DFT results

| Formula | Space group | Theory | Remark | E_hull [meV atom⁻¹] | Crystal density [g cm⁻³] | ΔEf with SOC [eV per atom] |
|---|---|---|---|---|---|---|
| FrClF₃ | I4/mmm | DFT (r2SCAN) | - | 4 | 4.89 | -1.625 |
| Li₂SmSbSe₄ | P2/m | DFT (r2SCAN) | 4f levels left out | 13 | 5.26 | -1.311 |